Calculated properties

## wurtzite AlN [P63mc], germanium atom occupying an aluminum lattice site
DFT (r2SCAN) results
metastable (+/0) CTL above the VBM: 4.56 eV
metastable (0/-) CTL above the VBM: 3.76 eV

## α-quartz GeO2 [P3121], yttrium atom occupying a germanium lattice site paired with an aluminum atom occupying a germanium lattice site
DFT (r2SCAN) results
remark: Al_Ge–Y_Ge can rearrange into a lower defect
metastable (+/0) CTL above the VBM: -0.46 eV

## monoclinic HfO2 [P21/c], C on O's site next to In on Hf's site
DFT (r2SCAN) results
remark: the host may rearrange around C_O–In_Hf(+5)
metastable (5+/4+) CTL above the VBM: 2.12 eV

## monoclinic ZrO2 [P21/c], Ga on Zr's site next to N on O's site
DFT (r2SCAN) results
metastable (2+/+) CTL above the VBM: 1.85 eV
metastable (+/0) CTL above the VBM: 1.42 eV
metastable (0/-) CTL above the VBM: 1.68 eV
metastable (-/2-) CTL above the VBM: 1.43 eV

## hexagonal La2O3 [P-3m1], C on O's site
PBE0 results
remark: the host may rearrange around C_O(+2)
metastable (3+/2+) CTL above the VBM: 2.95 eV
metastable (2+/+) CTL above the VBM: 3.40 eV

## ordered Hf0.5Zr0.5O2 [Pc], silicon atom occupying a hafnium lattice site paired with a silicon atom occupying a hafnium lattice site, long-range-ordered alloy
DFT (r2SCAN) results
metastable (0/-) CTL above the VBM: 4.42 eV

## zinc-blende InP [F-43m], C on P's site next to C on P's site
DFT (r2SCAN) results
remark: the host may rearrange around C_P–C_P(0)
metastable (+/0) CTL above the VBM: 0.43 eV